[r2SCAN shifted to the HSE06 gap] RbH₂AsO₃Se (space group Cm, #8): index of refraction at 589 nm along a principal axis tilted 32° from a = 1.72, refractive index along the b axis at 589 nm = 1.72, refractive index at 14° from [001] at a wavelength of 589 nm = 1.95